Ti₂TaRh₃ (space group P2/m, #10)
functional: DFT (r2SCAN)
states at the Fermi level: 0.87 per eV per atom

Sr₄SbAsBr₂ (space group I4̄m2, #119)
functional: vdW-DF2
hole mass (harmonic mean over directions): 0.609 m_e
shear modulus (Hill average): 17.28 GPa
Young's modulus (Hill average): 43.36 GPa
highest zone-centre vibration of the computed cell: 160.4 cm⁻¹
Poisson's ratio (Hill average): 0.255
longitudinal speed of sound in a polycrystal: 3.617 km/s

Cu₂SiTe₃ (space group Cc, #9), Te_Si
functional: r2SCAN+rVV10 with HSE06 band edges
remark: further charges may be stable
zero phonon line (hole capture at charge -1): 0.52 eV
relaxation energy (hole capture at charge -1): 0.12 eV
mean phonon energy (hole capture at charge -1): 9 meV
lower bound on the Huang Rhys factor (hole capture at charge -1): 13.1
classical barrier to nonradiative capture (hole capture at charge -1): 0.36 eV
emission peak if radiative (hole capture at charge -1): 0.41 eV

Li₅ScSn₆ (space group P2/m, #10)
functional: DFT (r2SCAN)
states at Fermi level with spin-orbit coupling: 0.29 per eV per atom